Compound & Space group & Method & Remark & Result \\
\hline
Li$_2$HfI$_6$ & R$\bar{3}$ & r²SCAN+rVV10 & - & net moment per formula unit 0.00 μB \\
RbRhF$_6$ & R$\bar{3}$m & HSEsol & another spin order may be lower & magnetic moment per formula unit 2.0 μB \\
LiTiSe$_2$ & R$\bar{3}$m & r²SCAN & another spin order may be lower & magnetic moment per formula unit 1.00 μB \\
strontium iron niobate & I4/m & GGA-PBEsol & not the ground state & total spin moment 4.91 μB per formula unit \\
Ti$_4$SnO$_{10}$ & P$\bar{4}$2$_1$m & r²SCAN & - & magnetic moment 0.00 μB per formula unit \\
Ge$_2$NF & I$\bar{4}$2d & r²SCAN & - & magnetic moment 0.00 μB/formula unit \\
Ti$_3$N$_5$ & P4/mmm & GGA-PBEsol & - & total magnetic moment per formula unit 0.00 μB \\
OsW$_{23}$N$_{48}$ & C222 & r²SCANh & the magnetic order is undecided & net magnetic moment per formula unit 1.50 μB \\
PaTcP & P6$_3$/mmc & r²SCAN+rVV10 & - & magnetic moment 0.00 μB/formula unit \\
Sm2MoMn3Ge4 & C222 & r²SCAN & 4f moments left out & magnetic moment 2.03 μB per formula unit \\
Hf$_2$Ni$_2$Si$_3$ & Cmcm & r²SCAN & - & magnetic moment 0.00 μB per formula unit \\
GdAg18Rh5F36 & P-1 & r²SCAN & the magnetic order is undecided & total magnetic moment 7.00 μB/formula unit \\
MgPd & P4/mmm & r²SCAN & - & magnetic moment 0.00 μB per formula unit \\
Sn$_3$As$_3$P & I2$_1$3 & HSE & - & magnetic moment 0.00 μB per formula unit \\
ScAgSn & Ima2 & r²SCAN & - & total magnetic moment 0.00 μB per formula unit \\
Rb2Pt3NpS6 & Fmmm & r²SCAN+rVV10 & - & magnetic moment per formula unit 0.00 μB \\
VSnS4 & Pmn21 & BEEF-vdW & another spin order may be lower & magnetic moment per formula unit 0.92 μB \\
Er1 In1 Ir2 & P6$_3$/mmc & r²SCAN & 4f moments left out & net moment 0.00 μB/formula unit \\
Ru2IrRhCo & C2/c & mBEEF & another spin order may be lower & magnetic moment 1.77 μB/formula unit \\
KCuThSe$_3$ & Cmcm & GGA-PBE & - & magnetic moment per formula unit 0.00 μB \\
As2 Ni2 Tb1 & P4/nmm & r²SCAN & 4f moments left out & total spin moment per formula unit 0.00 μB \\
KTlO & F$\bar{4}$3m & r²SCAN+rVV10 & - & net moment 0.00 μB per formula unit \\
RbGdS$_2$ & R$\bar{3}$m & r²SCAN+rVV10 & - & magnetic moment per formula unit 0.00 μB \\
RbCr$_4$F$_{13}$ & I$\bar{4}$ & PBE+U & another spin order may be lower & net magnetic moment 12.01 μB per formula unit \\
FrTi$_3$F$_9$ & C2/m & r²SCAN+U & - & magnetic moment per formula unit 4.00 μB \\
MnNbCo$_4$ & F$\bar{4}$3m & LDA & - & total spin moment per formula unit 7.15 μB \\
Ni3Sn-type Ni$_3$In & - & LDA & - & magnetic moment per formula unit 0.38 μB \\
SO3 & Ama2 & r²SCAN+rVV10 & - & magnetic moment 0.00 μB per formula unit \\
Li$_2$AlBO$_4$ & I$\bar{4}$ & r²SCAN & - & total magnetic moment 0.00 μB per formula unit \\
WNiP2 & Pmn21 & r²SCAN & - & total spin moment per formula unit 0.00 μB \\
Ag$_2$Co$_5$ & I4/mmm & r²SCAN & doubtful: it relaxed to a cell whose proportions differ from the given one's by over 8%; another spin order may be lower & total magnetic moment per formula unit 9.53 μB \\
Ba2Ca3O5 & I4/mmm & r²SCAN & - & magnetic moment 0.00 μB per formula unit \\